Calculated properties

GGA-PBEsol predicts that rhombohedral Sn2Ge3 (tin germanide) in R-3m, rhombohedral has a frequency of the lowest Γ-point optical mode (negative values denote imaginary frequencies) of 28.63 1/cm, a lattice thermal conductivity (κ_xx + κ_yy + κ_zz)/3 at 300 K of 7.203 W/m·K, a lattice thermal conductivity κ_⊥ (normal to c) at 300 K of 8.725 W/m·K and a lattice thermal conductivity (κ_xx + κ_yy + κ_zz)/3 at 300 K with one isotope per element of 7.597 W/m·K.
HSE06 + spin-orbit coupling predicts that orthorhombic Ag2HgSiO4 in Fmm2, orthorhombic has a S_undoped(600 K) of -667 μV/K and a S_undoped(900 K) of -485 μV/K.
r²SCAN+U predicts that CsFeF3 in C2/c has an elastic shear modulus of 22.1 GPa, a Young modulus of 58.6 GPa, a Poisson's ratio of 0.33, a D_calc of 5.00 g cm⁻³, a bulk modulus of elasticity of 56.7 GPa and an A_U of 0.24.
r²SCAN+rVV10 predicts that triclinic CuV13Mo14O77 (copper vanadium molybdenum oxide) in P1, triclinic has a D_calc of 3.90 g cm⁻³, an energy relative to competing phases of 112 meV atom⁻¹ and a crystal binding energy relative to isolated atoms of 5.65 eV atom⁻¹.
r²SCAN predicts that monoclinic HfTi2Ni3PdAs4 in Pm, monoclinic has a Hf 5d PDOS at E_F (states/eV/Hf atom) of 0.20, a Ti 3d PDOS at E_F (states/eV/Ti atom) of 0.38, a Ni 3d PDOS at E_F (states/eV/Ni atom) of 0.16, a Pd 4d PDOS at E_F (states/eV/Pd atom) of 0.079, an As 4s PDOS at E_F (states/eV/As atom) of 0.005 and an As 4p PDOS at E_F (states/eV/As atom) of 0.067.
r²SCAN predicts that Sc2Ru2Ga in Immm has a gallium 4p occupation number per atom of 2.3 and an occupied Ga 4p band centre relative to E_F of -3.04 eV.
r²SCAN predicts that hexagonal Zr-Ru-Ga compound ZrRuGa in P-62m, hexagonal has a D(E_F) of 0.27 per eV per atom.
r²SCAN predicts that orthorhombic Ba-Rh-In compound BaRhIn2 in Cmcm, orthorhombic has a superconducting energy gap of 0.017 meV, a London penetration depth λ_L of 60 nm, a superconducting coherence length of 5300 nm, a renormalized Sommerfeld coefficient γ_0(1 + λ_ep) of 5.7 mJ/(K² mol of formula units), a D(E_F) including both spins of 0.44 per eV per atom and a Drude plasma energy of 3.9 eV.